Calculated properties

According to DFT-r2SCAN, hexagonal Be<sub>2</sub>Pd [P-62m] has a cell volume of 97.56 Å³ and a number of atoms in the cell of 9. At the DFT-HSE06 level, rhombohedral MgCd<sub>3</sub>S<sub>2</sub>Se<sub>2</sub> [R3m] shows a cell volume (hexagonal axes) of 636.4 Å³ and a number of formula units Z of 3. At the DFT-r2SCAN level, tetragonal Pt<sub>3</sub>Na<sub>6</sub>H<sub>10</sub> [I4/mmm] shows a cell volume (38 atoms) of 539.2 Å³. According to DFT-HSE06, tetragonal ScZrSi<sub>2</sub>Bi<sub>2</sub> [P4mm] has a cell volume (Z = 1) of 129.5 Å³.